formula; symmetry; method; remark; result
Tc5Pt4B3; P3m1; DFT-r2SCAN; -; "volume of the conventional unit cell (Z = 1) 151.7 Å³; volume per atom 12.64 Å³"
KSc3As2Te2; R-3m; DFT-r2SCAN; -; volume of the conventional unit cell (hexagonal axes, 24 atoms) 619.2 Å³
RbBaAuC4; R3m; DFT-r2SCAN; -; "volume of the conventional unit cell (hexagonal axes) 638.6 Å³; number of formula units Z 3"
CsRb4AgO2Te; P4/mmm; r2SCAN+D4; -; volume of the conventional unit cell (Z = 1) 314.3 Å³
InHfTaO6; P21; DFT-PBE; -; volume of the conventional unit cell (Z = 2) 227.5 Å³
TiTaCuC; R3m; DFT-r2SCAN; -; "volume of the conventional unit cell (hexagonal axes, 12 atoms) 160.8 Å³; volume per atom 13.40 Å³"
Si2GeSn; P-6m2; DFT (LDA); -; "volume of the conventional unit cell 187.0 Å³; number of atoms in the cell 8"
GaSbSTe2; R3m; PBE+D3(BJ); -; volume of the conventional unit cell (hexagonal axes, Z = 3) 389.4 Å³
CrMnCoSi; F-43m; DFT-r2SCAN; doubtful: the run may have ended in a false, metastable or unconverged electronic or spin state; "volume of the conventional unit cell 197.7 Å³; number of formula units Z 4"
InCu2; P-3m1; DFT-PBE; -; "volume of the conventional unit cell 48.99 Å³; number of formula units Z 1; volume per atom 16.33 Å³"
ZrTa2Mo2C5; C2/m; DFT-r2SCAN; -; "volume of the conventional unit cell 226.7 Å³; number of atoms in the cell 20"
Hf2Ag; I4/mmm; BEEF-vdW; -; "volume of the conventional unit cell (Z = 2) 125.6 Å³; volume per atom 20.93 Å³"
K6Au2Si5Ge3; Pm; PET-MAD-S 1.6 (machine-learned potential); -; volume of the conventional unit cell (16 atoms) 472.1 Å³
Ca2MgZnN; P4/mmm; DFT (LDA); -; "volume of the conventional unit cell 96.06 Å³; number of atoms in the cell 5; volume per atom 19.21 Å³"
MgTe; P42/mnm; PET-OMAD-S (machine-learned potential); -; volume of the conventional unit cell (8 atoms) 278.8 Å³
YAH (YAlO3); -; PBE0; -; volume of the conventional unit cell (Z = 2) 117.0 Å³